Computed values

* Al5As4Ga3P4 (#8): DFT (r2SCAN) volume of the conventional unit cell 708.5 Å³, number of formula units Z 2
* HfSe3 (hafnium triselenide) (#11): rev-vdW-DF2 conventional cell volume (Z = 2) 187.4 Å³, volume per atom 23.42 Å³
* AlRe5V3W (#139): DFT (r2SCAN) unit cell volume (Z = 4) 566.8 Å³
* Cu4Hf3In4Pd4Zr (#215): DFT (PBEsol) volume of the unit cell (16 atoms) 265.1 Å³
* GaIn3N4 (#6): PBEsol+D3(BJ) unit cell volume 115.1 Å³, number of formula units Z 1, volume per atom 14.39 Å³
* Ag3Hg2In3Te8 (#81): r2SCAN+rVV10 cell volume V 542.6 Å³, number of formula units Z 1, volume per atom 33.91 Å³
* AgGeNaS2Se (#9): r2SCAN+rVV10 unit-cell volume 547.9 Å³, number of atoms in the cell 24
* Be2CLi4O2 (#166): DFT (r2SCAN) volume of the conventional unit cell (hexagonal axes, 27 atoms) 195.5 Å³, volume per atom 7.240 Å³